Simulation summary

Calculations on Al₅BP₆ (C2/m) with DFT (PBEsol) yield an avg. 1NN shell distance (Al site) of 2.499 angstrom.